DFT results

Calculations on barium lanthanum titanium oxide (BaLa2Ti3O10) (#11) with r2SCAN yield a nearest neighbours (Ti–O) of 1.75 Å, a nearest neighbours (La–O) of 2.42 Å and a nearest neighbours (Ba–O) of 2.68 Å.
With r2SCAN+rVV10, we obtain for Sr6Sn2ON (#225) a states at Fermi level with spin-orbit coupling of 0.45 per eV per atom.
With PBEsol, we obtain for the Ti-Ir-Rh compound Ti2IrRh5 (#139) a density of states within about 0.2 eV of the Fermi level of 0.903 states/eV per atom.
Calculations on CsSmGeSe4 (P212121) with HSE06 (remark: 4f levels left out) yield a computed band gap of 2.57 eV. As measured, it has a band gap of 2.2 eV (orthorhombic).
With r2SCAN, we obtain for barium palladium arsenide (BaPd4As3) (#123) an absorption of a small sphere in water (400 to 700 nm) of 31 μm²/μm³ and an absorption of a small sphere in water (700 to 1350 nm) of 6.2 μm²/μm³.
Calculations on ordered ScIn0.75Ga0.25 (#123) with r2SCAN yield a wavelength (dip in reflectance) of 690 nm and a reflectance (dip in reflectance) of 46 %.
Calculations on vanadium molybdenum germanide (VMo2Ge) (#131) with r2SCAN yield a field gradient Vzz (V) of -0.05 ×10²¹ V/m², a field gradient's asymmetry (V) of 0.00, a quadrupole coupling size (V) of 0.069 MHz, a highest NQR line (V) of 0.015 MHz, a field gradient Vzz (Mo) of 4.24 ×10²¹ V/m² and a field gradient's asymmetry (Mo) of 0.53.
Calculations on potassium cobalt oxide (KCoO2) (#166) with r2SCAN+U+rVV10 yield a computed least direct gap of 2.91 eV.
With SevenNet-l3i5+D3(BJ) (machine-learned potential), we obtain for AlNbO4 (P2/c) an energy of formation of -2.78 eV/atom.
With r2SCAN+rVV10, we obtain for In32P31F (#215) a density of 4.76 g/cm³.
With r2SCAN+rVV10 with HSE06 band edges, we obtain for Fe on Cd's site in Cd4TeSeS2 (I-42m) (in the growth that favours it most) a formation energy with Fermi level in mid gap of 0.43 eV.
Calculations on cubic ZnTe(100) with an orthorhombic RuP2(101) overlayer with r2SCAN+rVV10 yield a work of separation of 1.24 J/m², a shortest distance across of 2.29 Å and an interface dipole of 0.31 eV.
With r2SCAN+rVV10, we obtain for BaZrZnAs3 (P21/m) a states at the Fermi level of 0.40 per eV per atom.
Calculations on zinc rhodium oxide spinel with r2SCAN yield an energy of formation of -1.15 eV/atom.
With SevenNet-0 (machine-learned potential), we obtain for magnesium chromium iron boride (MgCrFe2B4) (#47) a shear modulus (Hill average) of 105.3 GPa, a Young's modulus (Hill average) of 285.3 GPa, a Poisson's ratio (Hill average) of 0.355, a longitudinal speed of sound in a polycrystal of 9.279 km/s, a transverse speed of sound in a polycrystal of 4.396 km/s and an elastic Debye temperature of 712.9 K.
With r2SCAN+SOC, we obtain for Mg3Si9B36C (#160) (remark: The undoped crystal's own electrons and holes change the coefficient by 10 μV/K or more up to 10¹⁸ per cm³ at 900 K, and the second set's often at heavier doping and lower temperature too. Those values hang on the gap, and on giving electrons and holes the same relaxation time. r2SCAN usually makes a gap too narrow. HSE06 gives these bands a gap of 1.64 eV) a undoped conductivity over relaxation time (600 K) of 8.4e-05 ×10¹⁸ per Ω m s and a undoped conductivity over relaxation time (900 K) of 0.0072 ×10¹⁸ per Ω m s.